First-principles data

La2InAl2Sn (space group Imm2) by r2SCAN meta-GGA → decomposition energy ΔE_d (compound minus competing phases) 4 meV/atom, DOS at the Fermi level 0.34 per eV per atom
As₂O₃ (space group Fdd2, #43) by r2SCAN+rVV10 → decomposition energy ΔE_d (compound minus competing phases) 21 meV/atom
OsN₂F₃ (space group C2/c, #15) by r2SCAN meta-GGA → decomposition energy ΔE_d (compound minus competing phases) 82 meV/atom
Mg₄HgIn (space group Amm2, #38) by r2SCAN meta-GGA → decomposition energy ΔE_d (compound minus competing phases) 42 meV/atom, DOS at the Fermi level 0.37 per eV per atom
Sc₃TcAl₃Ge₂ (space group P6̄2m, #189) by r2SCAN meta-GGA → decomposition energy ΔE_d (compound minus competing phases) 15 meV/atom, DOS at the Fermi level 0.42 per eV per atom
La2ScIn (space group P4/mmm) by r2SCAN meta-GGA → decomposition energy ΔE_d (compound minus competing phases) 66 meV/atom, DOS at the Fermi level 0.93 per eV per atom
SrPtN (space group P4/mmm) by rev-vdW-DF2 → decomposition energy ΔE_d (compound minus competing phases) 21 meV/atom, DOS at the Fermi level 0.34 per eV per atom
MgMoO₃(SeO₃) (space group P2₁3, #198) by r2SCAN+U → decomposition energy ΔE_d (compound minus competing phases) 21 meV/atom
YGeI (space group P3̄m1, #164) by r2SCAN+rVV10 → decomposition energy ΔE_d (compound minus competing phases) 85 meV/atom, DOS at the Fermi level 0.33 per eV per atom
ScTaTcIr (space group F4̄3m, #216) by r2SCAN meta-GGA → decomposition energy ΔE_d (compound minus competing phases) 93 meV/atom, DOS at the Fermi level 0.13 per eV per atom
BiClF₂ (space group P3̄m1, #164) by r2SCAN+rVV10 → decomposition energy ΔE_d (compound minus competing phases) 73 meV/atom
Rb2CaSnPo4 (space group I-42m) by r2SCAN+rVV10 → decomposition energy ΔE_d (compound minus competing phases) 24 meV/atom
LiMnN (space group P4/nmm) by r2SCAN meta-GGA → decomposition energy ΔE_d (compound minus competing phases) 51 meV/atom
Mn(NH3)S (space group P-1) by r2SCAN+rVV10 → decomposition energy ΔE_d (compound minus competing phases) -1 meV/atom
ZrZnGa₂ (space group P4/mmm, #123) by r2SCAN meta-GGA → decomposition energy ΔE_d (compound minus competing phases) -13 meV/atom, DOS at the Fermi level 0.22 per eV per atom
AgSnCl₃ (space group R3c, #161) by r2SCAN+rVV10 → decomposition energy ΔE_d (compound minus competing phases) 37 meV/atom
Cs₄Te₂Se₃S (space group P1, #1) by r2SCAN+rVV10 → decomposition energy ΔE_d (compound minus competing phases) 2 meV/atom
TlBiO₂ (space group P2₁/m, #11) by r2SCAN+rVV10 → decomposition energy ΔE_d (compound minus competing phases) 9 meV/atom
PaTaN₃ (space group Cmcm, #63) by r2SCAN meta-GGA → decomposition energy ΔE_d (compound minus competing phases) 0 meV/atom, DOS at the Fermi level 0.18 per eV per atom
PH₄Cl (space group P6₃mc, #186) by r2SCAN+D4 → decomposition energy ΔE_d (compound minus competing phases) 44 meV/atom
BaLaF₅ (space group Cm, #8) by r2SCAN meta-GGA → decomposition energy ΔE_d (compound minus competing phases) 19 meV/atom
ZrBeZn (space group P6₃mc, #186) by r2SCAN meta-GGA → decomposition energy ΔE_d (compound minus competing phases) 44 meV/atom, DOS at the Fermi level 0.24 per eV per atom
CaLa₂Si₂ (space group P4/mbm, #127) by r2SCAN+rVV10 → decomposition energy ΔE_d (compound minus competing phases) -55 meV/atom, DOS at the Fermi level 0.35 per eV per atom
MoTeO₆ (space group R3̄, #148) by r2SCAN+rVV10 → decomposition energy ΔE_d (compound minus competing phases) 53 meV/atom
Cu₂Mg₃Ni₂O₈ (space group P1̄, #2) by r2SCAN meta-GGA → decomposition energy ΔE_d (compound minus competing phases) 24 meV/atom, DOS at the Fermi level 0.02 per eV per atom
beta-Ag₂HgI₄ by r2SCAN+rVV10 → decomposition energy ΔE_d (compound minus competing phases) 5 meV/atom
Nb₂CN (space group P6₃/mmc, #194) by r2SCAN meta-GGA → decomposition energy ΔE_d (compound minus competing phases) 67 meV/atom, DOS at the Fermi level 0.30 per eV per atom
P2Se2S (space group Cmc21) by vdW-DF3-opt2 → decomposition energy ΔE_d (compound minus competing phases) 40 meV/atom
CaBiO2Br (space group P21/m) by r2SCAN+rVV10 → decomposition energy ΔE_d (compound minus competing phases) -68 meV/atom, crystal binding energy relative to isolated atoms 4.53 eV/atom
LiNiAl₅ (space group P4/mmm, #123) by r2SCAN meta-GGA → decomposition energy ΔE_d (compound minus competing phases) 10 meV/atom, DOS at the Fermi level 0.29 per eV per atom
CuWO2(AsO4) (space group Pnma) by r2SCAN meta-GGA → decomposition energy ΔE_d (compound minus competing phases) 58 meV/atom
RuVO₂F₆ (space group P2₁, #4) by r2SCAN+U → decomposition energy ΔE_d (compound minus competing phases) 13 meV/atom